Q: What does DFT (PBE) give for TaNiSi2 (Cmcm)?
A: The cell volume V (16 atoms) is 222.6 Å³.

Task: estimate the rigid-ion Morse (force field) result for BaTiO3 (Amm2) (remark: doubtful).
Answer: cell volume V (Z = 2) 128.3 Å³

Q: What does r2SCAN meta-GGA give for Pt3Bi2Sb2 (P21/c)?
A: The cell volume V is 335.0 Å³, the number of atoms in the cell is 14 and the volume per atom is 23.93 Å³.

Q: What does r2SCAN meta-GGA give for Co2HfGe2 (I4/mmm)?
A: The cell volume V (Z = 2) is 141.3 Å³.

Task: estimate the r²SCAN+rVV10 result for pyrite-type CdS2.
Answer: cell volume V (Z = 4) 251.6 Å³ and volume per atom 20.97 Å³

Q: What does DFT-LDA give for Cd2HgZnSe3S (Pmm2)?
A: The cell volume V (8 atoms) is 200.8 Å³.

Task: estimate the DFT (PBEsol) result for LaScPd2InGa (P21/m).
Answer: cell volume V 246.4 Å³, number of atoms in the cell 12 and volume per atom 20.53 Å³

Task: estimate the MACE-MPA-0 (machine-learned potential) result for Sr3SiS (Imma).
Answer: cell volume V 688.5 Å³, number of formula units Z 4 and volume per atom 34.43 Å³